Calculated properties

r2SCAN+rVV10 gives the PdSe(100)/BAs(111)B interface a work of separation W_sep of 1.79 J/m^2, a shortest interfacial contact distance of 1.99 angstrom and an interfacial dipole energy of 0.25 eV. DFT-r2SCAN predicts that Cu2Te2O5Br2 (space group P-4) (temp. 300 K) has a lattice heat conductivity of 0.81 W m⁻¹ K⁻¹, a lattice thermal conductivity κ_pure of isotopically pure material of 0.81 W m⁻¹ K⁻¹, a κL at 100 nm grain size of 0.69 W m⁻¹ K⁻¹, a lattice thermal diffusivity αL of 0.42 mm²/s, an isochoric heat capacity per unit volume of 1.90 MJ/(m³ K) and an anharmonic phonon line width in % of frequency (heat-capacity-weighted average) of 3.1. DFT-r2SCAN predicts that V2MoRh (space group Cmcm) has a T_Curie of 170 K, a magnetic ordering temperature in the mean-field approximation of 199 K, a Curie–Weiss temperature of 199 K and a width of the magnon spectrum of 277 meV. Experimentally, AlPO4 (phase not stated) has a formation enthalpy of -1733 kJ/mol, or -2.994 eV/atom (298 K). DFT-r2SCAN gives AlPO4 (space group I41/amd) a formation energy per atom of -2.6 eV per atom. r2SCAN+rVV10 predicts that a (011)-oriented surface of CsGdSiS4 (space group P212121) (outermost layer half a plane of S, subsurface half a plane of Gd, S, Si, half a plane of S and S) has an atom-projected moment m of the Gd atoms closest to the surface of 6.96 Bohr magnetons. DFT-PBEsol gives the point defect S_Te in chalcopyrite AgInTe2 (1 out of 16) a substitutional energy of -0.3 eV. DFT-r2SCAN predicts that Sc3Ag2Sn4 (space group C2/m) has a N(EF) with SOC of 0.42 per eV per atom. DFT-r2SCAN gives La2Pt4GaGe3 (space group P-4m2) an interband ε2 at 3 eV of 8.1 and an interband ε2 at 5 eV of 8.3. DFT-r2SCAN predicts that Co2NiGe2 (space group R3m) has a cell volume per atom of 12 A^3/atom. DFT-r2SCAN gives ZrTi3As2 (space group I4mm) a magnetization M of 0.0 μB/atom. DFT-r2SCAN predicts that L12 AuCu3 (space group Pm-3m) has a softest optical mode frequency at q = 0 (negative if unstable) of 119.7 cm⁻¹. DFT-r2SCAN gives LaAl3Ge3 (space group R-3) a 15 component of the elastic stiffness tensor in Voigt notation of -10.4 GPa. r2SCAN+rVV10 predicts that Ba6As3S (space group P21/c) has a 5p orbital population per Ba atom (occupied states) of 6.0, an occupied Ba 5p band centre relative to EF of -14.32 eV, a 4s orbital population per As atom (occupied states) of 1.8, an occupied As 4s band centre relative to EF of -9.86 eV, a 4p orbital population per As atom (occupied states) of 4.9 and an occupied As 4p band centre relative to EF of -1.91 eV. DFT-r2SCAN gives LaSiF (space group Cmcm) a DOS(EF) of 0.19 per eV per atom. DFT-r2SCAN predicts that the 99Ru Mössbauer spectrum of VRu5Ga4 (space group P4/mmm) has a mean isomer shift δ with respect to metallic ruthenium of -0.45 mm/s. rVV10 gives a 2D slab of ScInTe3 (space group Cmc21) (1-layer) a cleaving energy of 0.3 J/m^2.